[HSE06] MgZn2CdTe2Se2 [Pm]: Te–neighbour distance averaged over the 4 closest atoms = 2.709 Å